Computed values

When Li2TaNbO6 (C2) is calculated with MACE-MPA-0+D3(BJ) (machine-learned potential), the volume of the unit cell is 239.1 Å³ and the number of formula units Z is 2.